Crystal & Symmetry & Method & Result \\
\hline
Na2TlGdO4 & Fmmm & r2SCAN & energy above the convex hull 28 meV atom⁻¹; cohesive energy (E_coh) 4.51 eV atom⁻¹; theoretical density 7.10 g/cc; formation energy E_f calculated with spin–orbit coupling (SOC) -2.043 eV atom⁻¹ \\
NiCr2V3(PO4)6 & P1 & r²SCAN+U & energy above the convex hull 69 meV atom⁻¹; theoretical density 3.51 g/cc \\
BaV4O9 & P2/c & r²SCAN+U & energy above the convex hull 7 meV atom⁻¹; theoretical density 4.79 g/cc \\
SrLuIO6 & P-31c & r2SCAN & energy above the convex hull 0.0 meV atom⁻¹; cohesive energy (E_coh) 4.79 eV atom⁻¹; theoretical density 5.95 g/cc; formation energy E_f calculated with spin–orbit coupling (SOC) -2.067 eV atom⁻¹ \\